First-principles data

| Crystal | Symmetry | Method | Remark | Result |
|---|---|---|---|---|
| Y8MgNi2Al | Imm2, orthorhombic | DFT-r2SCAN | - | unit cell volume (Z = 4) 1247 Å³ |
| AgCuAl2 | P-6m2, hexagonal | EAM (force field) | doubtful: it relaxed to a cell whose proportions differ from the given one's by over 8% | unit cell volume (Z = 1) 62.43 Å³; volume per atom 15.61 Å³ |
| Cs3YPu2Se6 | C2/m, monoclinic | r2SCAN+rVV10 | - | unit cell volume (24 atoms) 795.1 Å³ |
| orthorhombic calcium ferrate(IV) | - | r2SCAN+U | - | unit cell volume (20 atoms) 214.4 Å³; volume per atom 10.72 Å³ |
| Sc4Ag2CuAl | R-3m, rhombohedral | DFT-r2SCAN | - | unit cell volume (hexagonal axes) 459.5 Å³; number of atoms in the cell 24; volume per atom 19.15 Å³ |
| FeCoNi | P3m1 | PET-OMat-S (machine-learned potential) | - | unit cell volume (Z = 1) 33.27 Å³ |
| AgGa2AsTe2 | I-4m2 | DFT (LDA) | - | unit cell volume 318.2 Å³; number of formula units Z 2 |
| Pb2HfZrO6 | Fm-3m, cubic | SevenNet-0 (machine-learned potential) | - | unit cell volume 585.3 Å³; number of formula units Z 4 |
| R8 germanium | - | PET-MAD-S 1.6 (machine-learned potential) | - | unit cell volume (hexagonal axes) 502.5 Å³; number of atoms in the cell 24 |
| Zn2Al2S5 | P21, monoclinic | DFT-r2SCAN | - | unit cell volume 373.9 Å³; number of formula units Z 2 |
| InBPAs | Pmm2 | DFT-PBEsol | - | unit cell volume 74.80 Å³; number of formula units Z 1 |
| BaLaAlO4 | P212121, orthorhombic | r2SCAN+rVV10 | - | unit cell volume 413.6 Å³; number of formula units Z 4; volume per atom 14.77 Å³ |
| LiTi2Ta6Nb10C15S6 | P-31m | DFT-r2SCAN | - | unit cell volume 515.6 Å³; number of atoms in the cell 40 |
| TiNbCN | R3m, rhombohedral | PW91 | - | unit cell volume (hexagonal axes, Z = 3) 126.8 Å³; volume per atom 10.57 Å³ |
| Rb2MgIBr3 | C2/m, monoclinic | DFT-r2SCAN | - | unit cell volume (Z = 2) 526.6 Å³; volume per atom 37.61 Å³ |
| Ru2WO6 | P21/c, monoclinic | DFT-r2SCAN | - | unit cell volume (Z = 4) 386.3 Å³; volume per atom 10.73 Å³ |